DFT results

rhombohedral ordered In$_{0.5}$Al$_{0.5}$N in R-3m, no. 166 by PBEsol => elastic constant C33 469.2 GPa, elastic constant C44 121.4 GPa, Poisson's ratio (Hill average) 0.241, longitudinal speed of sound in a polycrystal 7.635 km/s, transverse speed of sound in a polycrystal 4.462 km/s, elastic Debye temperature 674.5 K